crystal, symmetry, method, unit cell volume (16 atoms) [Å³], volume per atom [Å³]
As4 Ga2 Ge1 Zn1, I-42m, r2SCAN+rVV10, 358.1, 22.38